Computed values

At the DFT (r2SCAN) level, Eu3(BO3)2 [C2/c] shows a calculated energy band gap of 0.6 eV.
According to DD-r2SCANH, Sn2LaTaO6 [R-3] has a calculated energy band gap of 4.1 eV.
At the DFT (r2SCAN) level, C$_{3}$CsMnN$_{3}$S$_{3}$ [P2$_{1}$/c, monoclinic] shows a calculated energy band gap of 2.5 eV.
According to DFT (PBEsol), MnCo3Ga4 [P4/mmm] (+1% uniaxial strain along [001]) has a calculated energy band gap of 0.0 eV.